Calculated properties

We ran PET-OMat corrected by r2SCAN, by thermodynamic integration on neodymium niobate (NdNbO4) (C2/c, No. 15) and found that its heat of fusion by a potential corrected by DFT is 123.0 kJ/mol, its change of volume on melting by a potential corrected by DFT is 9.6 % and its melting point is 2100 K.

When OsY3 (Pnma, No. 62) is calculated with PET-MAD corrected by r2SCAN, by thermodynamic integration, the heat of fusion by a potential corrected by DFT is 56.4 kJ/mol, the change of volume on melting by a potential corrected by DFT is 2.7 % and the melting point is 1457 K.

When GaMg2 (P-62c, No. 190) is calculated with PET-MAD corrected by r2SCAN, by thermodynamic integration, the heat of fusion by a potential corrected by DFT is 29.4 kJ/mol, the change of volume on melting by a potential corrected by DFT is 5.7 % and the melting point is 786 K. When it is measured, the melting point is 441 °C, or 714 K.

We ran PET-MAD corrected by r2SCAN, by thermodynamic integration on CuCa (P2_1/m, No. 11) and found that its heat of fusion by a potential corrected by DFT is 20.2 kJ/mol, its change of volume on melting by a potential corrected by DFT is 3.7 % and its melting point is 841 K.

We ran PET-MAD corrected by r2SCAN, by thermodynamic integration on TiCu4 (Pnma) and found that its heat of fusion by a potential corrected by DFT is 69.5 kJ/mol, its change of volume on melting by a potential corrected by DFT is 4.6 % and its melting point is 1229 K. Measurements on it find a melting point of 870 °C, or 1143 K (β, incongruent, peritectic).